Computed values

According to r2SCAN, Ta9O21(PO4) (space group P4/n) has a volume of the unit cell (Z = 2) of 933.8 Å³ and a volume per atom of 13.34 Å³.
According to r2SCAN+rVV10, CaSnP2S6 (space group Pc) has a volume of the unit cell of 443.2 Å³ and a number of atoms in the cell of 20.
According to PBE+U, Zn₂V₂SiO₇ (space group P4̄2₁m, No. 113) has a volume of the unit cell of 319.2 Å³, a number of formula units Z of 2 and a volume per atom of 13.30 Å³.
At the r2SCAN level, Rh2FeSn (space group I4/mmm) shows a volume of the unit cell of 119.4 Å³ and a number of formula units Z of 2.
At the SG4 level, La₅As₄Sb (space group I4/mmm, No. 139) shows a volume of the unit cell of 587.2 Å³, a number of formula units Z of 2 and a volume per atom of 29.36 Å³.
According to LDA, Cd₄HgSeTe₄ (space group I4mm, No. 107) has a volume of the unit cell (20 atoms) of 515.6 Å³.
At the PBEsol level, LaGe4C4 (space group P-6m2) shows a volume of the unit cell of 174.6 Å³ and a number of formula units Z of 1.
At the r2SCAN level, Ca₂MnTiO₆ (space group P2₁/c, No. 14) shows a volume of the unit cell (20 atoms) of 213.8 Å³.